Simulation summary

1. ZrCuSiAs-type LaMnAsO (space group P4/nmm), interstitial Ag: r2SCAN binding energy of a single interstitial Ag atom -3.38 eV, V(host + one Ag atom) − V(host) 27.1 Å³, net cell magnetic moment change ΔM for one added Ag atom 0.00 μ_B